Simulation summary

HSE12 gives hexagonal HfPtSi in P63mc, #186 a unit cell volume of 100.7 Å³, a number of formula units Z of 2 and a volume per atom of 16.78 Å³.
r2SCAN+U gives orthorhombic LaVO2F in Pnma, #62 a unit cell volume (Z = 4) of 265.4 Å³ and a volume per atom of 13.27 Å³.
GGA-PBEsol gives monoclinic MgCd3Zn2S6 in C2, #5 a unit cell volume of 538.6 Å³ and a number of atoms in the cell of 24.
vdW-DF-cx predicts that cubic Li2AgIn in F-43m, #216 has a unit cell volume of 283.2 Å³ and a number of formula units Z of 4.
MACE-MPA-0 (machine-learned potential) predicts that TaNbCo3Cu3 in P-6m2 has a unit cell volume of 100.7 Å³ and a number of formula units Z of 1.
r²SCAN predicts that RbLi2F3 in Pbcn has a unit cell volume of 313.4 Å³, a number of formula units Z of 4 and a volume per atom of 13.06 Å³.
r2SCAN+rVV10 predicts that monoclinic Rb2Pb2TeSe2 in C2/c, #15 has a unit cell volume (Z = 4) of 1102 Å³ and a volume per atom of 39.36 Å³.
HSE06 gives rhombohedral Ti2VMoC4 in R3m, #160 a unit cell volume (hexagonal axes) of 231.6 Å³ and a number of atoms in the cell of 24.
PET-OMat-S (machine-learned potential) gives AlInGa2P3As in Pm a unit cell volume of 183.2 Å³ and a number of formula units Z of 1.
r2SCAN+rVV10 gives trigonal LiHf3Se6 in P-31m, #162 a unit cell volume (10 atoms) of 232.0 Å³ and a volume per atom of 23.20 Å³.
PW91 gives orthorhombic CdInGaO4 in Imma, #74 a unit cell volume (Z = 4) of 368.5 Å³.
EAM (force field) gives orthorhombic Pt2Co5Cu in Cmmm, #65 a unit cell volume (Z = 2) of 189.9 Å³.
r²SCAN gives tetragonal K2Ba2OTe2 in I4/mmm, #139 a unit cell volume (Z = 2) of 508.9 Å³.
r²SCAN predicts that cubic rhenium(VI) oxide has a unit cell volume (4 atoms) of 52.58 Å³.
HSEsol gives 1:2 ordered perovskite barium magnesium tantalum oxide a unit cell volume of 199.8 Å³ and a number of formula units Z of 1.
r2SCAN+rVV10 gives orthorhombic Zr3PtC in Cmcm, #63 a unit cell volume of 351.0 Å³, a number of atoms in the cell of 20 and a volume per atom of 17.55 Å³.
r²SCAN gives Ge2TeSe in R-3m a unit cell volume (hexagonal axes) of 292.6 Å³ and a number of atoms in the cell of 12.
r²SCAN predicts that orthorhombic UTeS in Pnma, #62 has a unit cell volume (Z = 4) of 299.9 Å³.
GGA-PBEsol predicts that rhombohedral CoFe in R-3m, #166 has a unit cell volume (hexagonal axes) of 65.64 Å³, a number of formula units Z of 3 and a volume per atom of 10.94 Å³.
r2SCAN+U+rVV10 gives triclinic NaTl2TiBr6 in P-1, #2 a unit cell volume (Z = 1) of 301.4 Å³.
PET-OMAD-S+D3(BJ) (machine-learned potential) predicts that trigonal ordered Ga0.5Al0.5P in P3m1, #156 has a unit cell volume (4 atoms) of 79.05 Å³.
r2SCAN+D3(BJ)-ATM gives MgLuNO in Pmma a unit cell volume of 107.7 Å³ and a number of formula units Z of 2.
r²SCAN gives orthorhombic HfSi2O6 in Pbcn, #60 a unit cell volume (Z = 4) of 451.4 Å³ and a volume per atom of 12.54 Å³.
r²SCAN gives tetragonal ordered LaAl0.75In0.25O in I4mm, #107 a unit cell volume (24 atoms) of 548.9 Å³ and a volume per atom of 22.87 Å³.